YbVO$_4$ (Cmcm, No. 63) by DFT (r2SCAN) -> conventional cell volume 345.6 Å³, number of atoms in the cell 24